First-principles data

DFT (PBE) run on intermetallic Tm₆Hf₃V₄Pt (space group P6₃/mmc) finished: conventional cell volume (28 atoms) = 633.4 Å³
PET-OMAD-S (machine-learned potential) run on rock-salt yttrium monosulfide (space group Fm3̄m) finished: unit cell volume = 162.6 Å³, number of atoms in the cell = 8
PET-OMAD-S (machine-learned potential) run on LiBSiO₄ (space group I4̄) finished: unit cell volume = 132.8 Å³, number of atoms in the cell = 14, volume per atom = 9.485 Å³
N12 run on Al3BN2P2 (space group Pm) finished: volume of the unit cell (Z = 1) = 101.3 Å³
DFT (PBEsol) run on HfRhSi (hafnium rhodium silicide) (space group Pnma) finished: conventional cell volume (Z = 4) = 184.8 Å³, volume per atom = 15.40 Å³
DFT-LDA run on Mn2ZnTe3 (space group P-3m1) finished: unit cell volume = 125.4 Å³, number of formula units Z = 1, volume per atom = 20.91 Å³
PET-MAD-S 1.6 (machine-learned potential) run on InGaAlBAs4 (space group I-4) finished: cell volume (Z = 2) = 341.7 Å³, volume per atom = 21.36 Å³
LAK run on monoclinic gallium(III) sulfide finished: cell volume = 454.0 Å³, number of atoms in the cell = 20
PET-OMAD-S (machine-learned potential) run on InAl₃N₂P₂ (space group Cmm2) finished: cell volume V (16 atoms) = 255.5 Å³
DFT (PBEsol) run on intermetallic Pd₃Zn (space group Pm3̄m) finished: cell volume V (Z = 1) = 56.83 Å³
r2SCAN meta-GGA run on Nb₃AlB₄ (niobium aluminum boride) (space group Pmmm) finished: unit cell volume = 87.92 Å³, number of atoms in the cell = 8
r2SCAN meta-GGA run on zircon-type terbium vanadate finished: unit cell volume = 322.3 Å³, number of formula units Z = 4, volume per atom = 13.43 Å³
HSE06 hybrid DFT run on intermetallic TiAgCu₄ (space group F4̄3m) finished: unit-cell volume (24 atoms) = 323.7 Å³
r²SCAN+U run on BiMn₃O₈ (bismuth manganese oxide) (space group P4₃32) finished: unit cell volume = 608.2 Å³, number of atoms in the cell = 48
rMS-RPBEl run on intermetallic YHfTiIr₂ (space group F222) finished: volume of the conventional unit cell = 407.6 Å³, number of atoms in the cell = 20
DFT (PBEsol) run on potassium metathioborate (space group R3m) finished: unit-cell volume (hexagonal axes) = 233.4 Å³, number of atoms in the cell = 12
r²SCAN+rVV10 run on Au4S (space group P-1) finished: cell volume V (80 atoms) = 1634 Å³
MACE-MPA-0 (machine-learned potential) run on intermetallic TiTaRuCo (space group P4mm) finished: cell volume V = 58.10 Å³, number of atoms in the cell = 4
PBE+U run on titanium dioxide (space group Fd3̄m) finished: volume of the conventional unit cell = 613.1 Å³, number of formula units Z = 8
r2SCAN meta-GGA run on Hf₃In₂N₂ (hafnium indium nitride) (space group R3̄m) finished: unit cell volume (hexagonal axes, Z = 3) = 344.0 Å³
PET-MAD-S 1.6 (machine-learned potential) run on Sc3Sb (space group Pm-3n) finished: cell volume = 180.2 Å³, number of formula units Z = 2
DFT (PBEsol) run on intermetallic Ca₂AgGa₅ (space group Cmcm) finished: volume of the conventional unit cell = 643.4 Å³, number of formula units Z = 4
r2SCAN meta-GGA run on sodium orthoniobate (space group Pmn2₁) finished: unit cell volume (Z = 2) = 250.9 Å³, volume per atom = 15.68 Å³
WC run on Pb₂SeTe (space group Pmm2) finished: unit cell volume = 125.8 Å³, number of atoms in the cell = 4